Computed values

With r2SCAN + spin-orbit coupling, we obtain for holes in WSeS [P-3m1] (remark: The undoped crystal's own electrons and holes change the coefficient by 10 μV/K or more up to 10¹⁸ per cm³ at 900 K, and the second set's often at heavier doping and lower temperature too. Those values hang on the gap, and on giving electrons and holes the same relaxation time. r2SCAN usually makes a gap too narrow. HSE06 gives these bands a gap of 1.33 eV) a peak thermoelectric power factor per relaxation time at 600 K for a thermopower magnitude of 100 μV/K or more of 8.6 ×10¹⁰ W/(m K² s) and a peak thermoelectric power factor per relaxation time at 900 K for a thermopower magnitude of 100 μV/K or more of 16 ×10¹⁰ W/(m K² s).

With HSE06 + spin-orbit coupling, we obtain for CB electrons in C6H4AgN5 [P-1, No. 2] (remark: The electrons are so heavy that they may hop rather than move in bands, which the calculation assumes) a peak relaxation-time-normalized power factor at 300 K of 6.5 ×10¹⁰ W/(m K² s), a peak relaxation-time-normalized power factor at 600 K of 5.9 ×10¹⁰ W/(m K² s) and a peak relaxation-time-normalized power factor at 900 K of 5.2 ×10¹⁰ W/(m K² s).

With r2SCAN + spin-orbit coupling, we obtain for CB electrons in Ca2Sb2S5 [P21/c, No. 14] a peak relaxation-time-normalized power factor at 300 K of 19 ×10¹⁰ W/(m K² s), a peak relaxation-time-normalized power factor at 600 K of 29 ×10¹⁰ W/(m K² s) and a peak relaxation-time-normalized power factor at 900 K of 35 ×10¹⁰ W/(m K² s).

With r2SCAN + spin-orbit coupling, we obtain for CB electrons in Y2Hf2O5Se2 [I4/mmm, No. 139] a peak relaxation-time-normalized power factor at 300 K of 12 ×10¹⁰ W/(m K² s), a peak relaxation-time-normalized power factor at 600 K of 27 ×10¹⁰ W/(m K² s) and a peak relaxation-time-normalized power factor at 900 K of 39 ×10¹⁰ W/(m K² s).